[strained cells' levels (r²SCAN, without spin-orbit coupling)] wurtsalt ZnZrN2: hole deformation potential Ξh = 1.2 eV